monoclinic SrSiN2 (space group P21/c), C at the N position (C_N), 4e site, x = 0.28, y = 0.73, z = 0.12, in the growth limit that most favours the defect / r2SCAN with HSE06 band edges / formation energy with Fermi level in mid gap 1.16 eV
rhombohedral LaOF (space group R-3m), Tb on La's site, in the growth that favours it most / r2SCAN with HSE06 band edges (remark: further charges may be stable) / formation energy with Fermi level in mid gap 0.33 eV
MoSeS (space group P-3m1), Se on S's site, in the growth that favours it most / r2SCAN+rVV10 with HSE06 band edges / formation energy with Fermi level in mid gap -0.05 eV
Y2ZnO4 (space group C2/m), Y vacancy, site 4i at 0.11 0 0.45, in the growth that favours it most / r2SCAN with HSE06 band edges / formation energy with Fermi level in mid gap 2.47 eV
alpha-quartz-type GaAsO4, Mo at the As position (Mo_As), growth conditions giving the lowest defect formation energy / r2SCAN with HSE06 band edges (remark: further charges may be stable) / formation energy with Fermi level in mid gap -0.14 eV
cubic Na3SbO3 (space group I-43m), interstitial Sb (Sb_i), growth conditions giving the lowest defect formation energy / r2SCAN with HSE06 band edges (remark: further charges may be stable) / formation energy with Fermi level in mid gap 3.96 eV
tetragonal ordered In0.5Al0.5P (space group P-4m2), Al vacancy (V_Al), growth conditions giving the lowest defect formation energy / r2SCAN with HSE06 band edges / formation energy with Fermi level in mid gap 2.94 eV
O3-NaRhO2, Cl at the O position (Cl_O), growth conditions giving the lowest defect formation energy / r2SCAN with HSE06 band edges (remark: further charges may be stable) / formation energy with Fermi level in mid gap 3.31 eV
ordoñezite (ZnSb2O6), O vacancy (V_O), 4f (0.31, 0.31, 0), growth limit minimizing the defect's ΔH_f / r2SCAN with HSE06 band edges / formation energy with Fermi level in mid gap 0.16 eV
monoclinic LaCO (space group C2/m), O vacancy (V_O), growth conditions giving the lowest defect formation energy / r2SCAN with HSE06 band edges (remark: further charges may be stable) / formation energy with Fermi level in mid gap -1.47 eV
Cu2CdGeTe4 (space group I-42m), N on Te's site, in the growth that favours it most / r2SCAN+rVV10 with HSE06 band edges / formation energy with Fermi level in mid gap 2.81 eV
triclinic Y6PdBr10 (space group P-1), O at the Br position (O_Br), Wyckoff position 2i (0.45, 0.82, 0.09), at the chemical potential limit that most favours the defect / r2SCAN+rVV10 with HSE06 band edges (remark: further charges may be stable) / formation energy with Fermi level in mid gap 1.24 eV
tetragonal La2O2Te (space group I4/mmm), F at the O position (F_O), growth conditions giving the lowest defect formation energy / r2SCAN with HSE06 band edges (remark: further charges may be stable) / formation energy with Fermi level in mid gap -0.71 eV
Na3SmBr6 (space group R-3), Br vacancy, in the growth that favours it most / r2SCAN+rVV10 with HSE06 band edges / formation energy with Fermi level in mid gap 0.01 eV
hexagonal CdS (space group P63mc), Ag at the Cd position (Ag_Cd), 2b position, (x, y, z) = (1/3, 2/3, 0.25), growth chemical potentials giving the defect its lowest E_form / r2SCAN+rVV10 with HSE06 band edges (remark: further charges may be stable) / formation energy with Fermi level in mid gap 0.70 eV
monoclinic SI2O6 (space group C2/c), O vacancy (V_O), 8f site at (0.22, 0.49, 0.14), in equilibrium with the host's decomposition products / r2SCAN+rVV10 with HSE06 band edges / formation energy with Fermi level in mid gap 0.66 eV
orthorhombic ZnBeTe2 (space group Pmn21), Zn vacancy (V_Zn), growth conditions giving the lowest defect formation energy / r2SCAN+rVV10 with HSE06 band edges (remark: further charges may be stable) / formation energy with Fermi level in mid gap -0.02 eV
c-Zr3N4, S at the N position (S_N), in equilibrium with the host's decomposition products / r2SCAN with HSE06 band edges / formation energy with Fermi level in mid gap 3.19 eV
rhombohedral YOF (space group R-3m), Mg at the Y position (Mg_Y), growth conditions giving the lowest defect formation energy / r2SCAN with HSE06 band edges / formation energy with Fermi level in mid gap 0.64 eV
hexagonal KNbS2 (space group P63/mmc), O at the S position (O_S), growth conditions giving the lowest defect formation energy / r2SCAN with HSE06 band edges / formation energy with Fermi level in mid gap 1.16 eV
rhombohedral ordered MgSe0.5S0.5 (space group R-3m), interstitial H atom (H_i), growth conditions giving the lowest defect formation energy / r2SCAN with HSE06 band edges (remark: further charges may be stable) / formation energy with Fermi level in mid gap 2.06 eV
double perovskite Ba2ScTaO6 (space group Fm-3m), Ta vacancy (V_Ta), growth conditions giving the lowest defect formation energy / r2SCAN with HSE06 band edges / formation energy with Fermi level in mid gap 3.17 eV
ZnAl2O4 spinel (space group Fd-3m), Al vacancy (V_Al), growth conditions giving the lowest defect formation energy / r2SCAN with HSE06 band edges / formation energy with Fermi level in mid gap 3.47 eV
rhombohedral In2(CN2)3 (space group R-3c), interstitial N (N_i), in equilibrium with the host's decomposition products / r2SCAN with HSE06 band edges (remark: further charges may be stable) / formation energy with Fermi level in mid gap 3.59 eV
3R-MoTe2 (space group R3m), F on Te's site, site 3a at 0 0 0.25, in the growth that favours it most / r2SCAN+rVV10 with HSE06 band edges / formation energy with Fermi level in mid gap 1.73 eV
cuspidine-type Pr4Ga2O9, F at the O position (F_O), 4e site, x = 0.42, y = 0.0, z = 0.11, in the growth limit that most favours the defect / r2SCAN with HSE06 band edges (remark: further charges may be stable) / formation energy with Fermi level in mid gap -0.54 eV
vacancy-ordered layered perovskite Cs3Bi2Br9, Zr at the Bi position (Zr_Bi), growth conditions giving the lowest defect formation energy / r2SCAN+rVV10 with HSE06 band edges (remark: further charges may be stable) / formation energy with Fermi level in mid gap 0.51 eV
orthorhombic InSiP3 (space group Pnma), P vacancy (V_P), 8d site (0.1, 0.07, 0.59), growth conditions most favorable to the defect / r2SCAN with HSE06 band edges / formation energy with Fermi level in mid gap 2.05 eV
chalcopyrite MgSiP2, Si vacancy (V_Si), growth conditions giving the lowest defect formation energy / r2SCAN with HSE06 band edges / formation energy with Fermi level in mid gap 2.66 eV
ordered Hf0.5Zr0.5O2 (space group Cmmm), Hf vacancy (V_Hf), growth conditions giving the lowest defect formation energy / r2SCAN with HSE06 band edges / formation energy with Fermi level in mid gap 2.50 eV
triclinic Ba8Al10O5(BO3)12 (space group P-1), B vacancy (V_B), Wyckoff position 2i (0.07, 0.43, 0.33), at the chemical potential limit that most favours the defect / r2SCAN with HSE06 band edges (remark: further charges may be stable) / formation energy with Fermi level in mid gap 3.77 eV
monoclinic SbAs3Se6 (space group P21/m), Ge at the As position (Ge_As), 2e site, x = 0.91, y = 0.25, z = 0.15, in the growth limit that most favours the defect / r2SCAN+rVV10 with HSE06 band edges / formation energy with Fermi level in mid gap 0.28 eV